With r2SCAN, we obtain for orthorhombic Cu₂OSe in Cmcm, #63 a unit-cell volume of 221.8 Å³ and a number of formula units Z of 4.
Calculations on orthorhombic N₂NbTa in Pmm2, #25 with HSE06 yield a volume of the conventional unit cell of 85.38 Å³, a number of atoms in the cell of 8 and a volume per atom of 10.67 Å³.
With rigid-ion Morse (force field), we obtain for tetragonal O₉SnSr₃Zr₂ in P4/mmm, #123 a cell volume V of 211.5 Å³ and a number of formula units Z of 1.
Calculations on triclinic Hg₄SSeTe₂ in P1, #1 with SevenNet-l3i5+D3(BJ) (machine-learned potential) yield a volume of the conventional unit cell (8 atoms) of 245.0 Å³.
Calculations on rhombohedral BaCaGaPd in R3m, #160 with PBEsol yield a unit cell volume (hexagonal axes, 12 atoms) of 380.3 Å³ and a volume per atom of 31.69 Å³.
With WC, we obtain for Cd4SSeTe2 in P3m1 a unit-cell volume of 241.4 Å³ and a number of formula units Z of 1.
Calculations on hexagonal AsNi₂Po₂ in P6₃/mmc, #194 with r²SCAN+rVV10 yield a volume of the conventional unit cell (Z = 2) of 213.1 Å³ and a volume per atom of 21.31 Å³.
With r2SCAN, we obtain for LuCoPb in P-62m a cell volume V (9 atoms) of 180.5 Å³.
Calculations on monoclinic HfTa₄ in C2/m, #12 with optB86b-vdW yield a unit-cell volume (Z = 2) of 185.9 Å³ and a volume per atom of 18.59 Å³.
Calculations on RuRhZnSn in F-43m with HISS yield a unit cell volume (16 atoms) of 233.0 Å³.
With r²SCAN+rVV10, we obtain for orthorhombic F₆NaNi₂Rb in Amm2, #38 a volume of the conventional unit cell of 251.0 Å³ and a number of formula units Z of 2.
Calculations on tetragonal S₂Si with r²SCAN+D3(BJ) yield a unit cell volume of 258.3 Å³ and a number of atoms in the cell of 12.
Calculations on POBr in P4/nmm with vdW-DF-cx yield a unit cell volume (Z = 2) of 96.44 Å³.
Calculations on orthorhombic MgSSeZn in Pmm2, #25 with mBEEF yield a conventional cell volume of 92.47 Å³ and a number of atoms in the cell of 4.
With PET-OMat-S (machine-learned potential), we obtain for rhombohedral Al₄As₂NP in R3m, #160 a unit cell volume (hexagonal axes, 24 atoms) of 464.9 Å³ and a volume per atom of 19.37 Å³.
Calculations on rhombohedral Ge₃Si₂ in R-3m, #166 with PET-MAD-S 1.6 (machine-learned potential) yield a unit cell volume (hexagonal axes, 30 atoms) of 651.8 Å³.
With HSE06, we obtain for CsRbLi2S2 in P4mm a volume of the unit cell of 150.5 Å³, a number of formula units Z of 1 and a volume per atom of 25.09 Å³.
With r²SCAN+rVV10, we obtain for rhombohedral Ba₄PbSTe₄ in R3m, #160 a volume of the conventional unit cell (hexagonal axes) of 1172 Å³, a number of formula units Z of 3 and a volume per atom of 39.07 Å³.
With PBE, we obtain for tetragonal CaF₂ in I4₁/amd, #141 a unit cell volume of 222.7 Å³ and a number of atoms in the cell of 12.
With r2SCAN, we obtain for Pd13As2 in P-1 a cell volume (Z = 1) of 227.6 Å³.
With SOGGA, we obtain for orthorhombic GaV₅ in Cmmm, #65 a cell volume V (Z = 2) of 156.7 Å³ and a volume per atom of 13.06 Å³.
Calculations on tetragonal AlO₆TaZr in P4₂nm, #102 with HSE06 yield a cell volume V of 199.1 Å³ and a number of atoms in the cell of 18.
With MS2, we obtain for WMo in P4/nmm a volume of the conventional unit cell of 62.03 Å³ and a number of formula units Z of 2.
Calculations on triclinic F₆LaLu in P1, #1 with r2SCAN yield a unit cell volume of 297.1 Å³ and a number of atoms in the cell of 24.
With PBEsol, we obtain for rhombohedral Al₂GaInO₆ in R3, #146 a unit-cell volume (hexagonal axes, 30 atoms) of 294.7 Å³.
Calculations on monoclinic Al₃InN₆Y₂ in C2/m, #12 with PET-OMat-S (machine-learned potential) yield a unit cell volume (24 atoms) of 270.0 Å³.
With r2SCAN, we obtain for Cu3Zn3In in P3m1 a unit cell volume of 1082 Å³ and a number of atoms in the cell of 77.
With PBEsol, we obtain for rhombohedral BaGaMnPd in R3m, #160 a cell volume (hexagonal axes) of 282.6 Å³ and a number of formula units Z of 3.
Calculations on rock-salt SSr with SevenNet-l3i5+D3(BJ) (machine-learned potential) yield a unit cell volume (8 atoms) of 214.9 Å³.
With r2SCAN, we obtain for Cr3Ge2Te4 in Cm a unit-cell volume of 475.6 Å³, a number of formula units Z of 2 and a volume per atom of 26.42 Å³.
Calculations on orthorhombic AgCoCuSn in Pmmm, #47 with PBEsol+SOC yield a unit cell volume (4 atoms) of 57.95 Å³.
Calculations on tetragonal LiPd₆Ta in P4/mmm, #123 with r2SCAN yield a volume of the unit cell of 118.8 Å³ and a number of atoms in the cell of 8.